DFT results

compound & symmetry & method & unit cell volume (Z = 4) [Å³] \\
\hline
O3PbSn & #12 & r²SCAN+rVV10 & 304.1 \\